At the GGA-PBEsol level, Zr2VCrGe2 (space group Immm) shows a conventional cell volume of 193.5 Å³, a number of formula units Z of 2 and a volume per atom of 16.12 Å³.
At the optB88-vdW level, ScYO3 (space group C2/m) shows a conventional cell volume (20 atoms) of 250.2 Å³ and a volume per atom of 12.51 Å³.